First-principles data

* Li2Mn3RhO8 [C2/m]: r²SCAN+U minimum Mn–O interatomic distance 1.91 Å, minimum Li–O interatomic distance 1.95 Å, minimum Rh–O interatomic distance 2.04 Å
* low-temperature La2WO6: r²SCAN minimum W–O interatomic distance 1.78 Å, minimum La–O interatomic distance 2.32 Å
* Ba2InO3I [P4/nmm]: r²SCAN+rVV10 minimum In–O interatomic distance 2.08 Å, minimum Ba–O interatomic distance 2.53 Å, minimum Ba–I interatomic distance 3.46 Å
* MgRu2Sb [Fm-3m]: r²SCAN minimum Mg–Ru interatomic distance 2.71 Å, minimum Ru–Sb interatomic distance 2.71 Å
* AgMn3(BO3)4 [R32]: r²SCAN+U minimum B–O interatomic distance 1.36 Å, minimum Mn–O interatomic distance 1.86 Å, minimum Ag–O interatomic distance 2.42 Å
* Mn2RhS4 [P4_122]: r²SCAN minimum Mn–S interatomic distance 2.36 Å, minimum Rh–S interatomic distance 2.37 Å
* ordered Zr0.5Ti0.5Pd2 [Cmcm]: r²SCAN minimum Ti–Pd interatomic distance 2.63 Å, minimum Zr–Pd interatomic distance 2.76 Å, closest Pd–Pd contact distance 2.79 Å
* Ti3V [Cmcm]: r²SCAN minimum Ti–V interatomic distance 2.76 Å, closest Ti–Ti contact distance 2.77 Å
* Ti2WCo [P4/mmm]: r²SCAN minimum Ti–Co interatomic distance 2.63 Å, minimum Ti–W interatomic distance 2.71 Å
* CuAu2Al2 [Pmmn]: r²SCAN minimum Au–Al interatomic distance 2.54 Å, minimum Cu–Au interatomic distance 2.62 Å
* K2LiInAs2 [Cmce]: r²SCAN+rVV10 minimum In–As interatomic distance 2.70 Å, minimum Li–As interatomic distance 2.75 Å, minimum K–As interatomic distance 3.36 Å
* Ag2Au2Zn7 [C2/m]: r²SCAN minimum Au–Zn interatomic distance 2.70 Å, minimum Ag–Zn interatomic distance 2.72 Å